{"formula": "a-Te₀.₅₁Ge₀.₃₉Sb₀.₁", "xc": "r²SCAN with HSE06's shift", "remark": "a learned potential made the glass", "refractive index at 1550 nm": 5.062}
{"formula": "a-Te₀.₇₃As₀.₁₇Ge₀.₁", "xc": "r²SCAN with HSE06's shift", "remark": "a learned potential made the glass", "refractive index at 1550 nm": 4.494}
{"formula": "a-Te₀.₃₆Si₀.₃₅Ge₀.₁₇In₀.₁₂", "xc": "r²SCAN with HSE06's shift", "remark": "a learned potential made the glass", "refractive index at 1550 nm": 4.201}
{"formula": "a-Te₀.₄₆Se₀.₂₉Ge₀.₂₅", "xc": "r²SCAN with HSE06's shift", "remark": "a learned potential made the glass", "refractive index at 1550 nm": 3.545}
{"formula": "a-Te₀.₅₃Se₀.₂₇Ge₀.₂", "xc": "r²SCAN with HSE06's shift", "remark": "a learned potential made the glass", "refractive index at 1550 nm": 3.441}
{"formula": "amorphous Ge25Si25Te28Se22", "xc": "r²SCAN with HSE06's shift", "remark": "a learned potential made the glass", "refractive index at 1550 nm": 3.253}
{"formula": "a-Te₀.₅₆Ge₀.₃₃In₀.₁₁", "xc": "r²SCAN with HSE06's shift", "remark": "a learned potential made the glass", "refractive index at 1550 nm": 4.543}
{"formula": "amorphous Ge31S69", "xc": "r²SCAN with HSE06's shift", "remark": "a learned potential made the glass", "refractive index at 1550 nm": 2.045}